Crystal; Space group; Theory; Volume of the unit cell (Z = 1) [Å³]
BaMg2N2O8; P-3; HSE; 174.6